Computed values

## intermetallic LaRh2Pd3 (Cmmm)
r2SCAN results
E_hull: 84 meV per atom
crystal binding energy relative to isolated atoms: 4.98 eV/atom
density of states at the Fermi level: 0.85 per eV per atom
unrenormalised electronic heat capacity coefficient: 12.00 mJ/(mol K²)
ρ: 10.26 g/cm^3

## intermetallic MoPt2 (I4/mmm)
PBEsol+DMFT results
Sommerfeld coefficient γ: 4.746 mJ/(mol K²)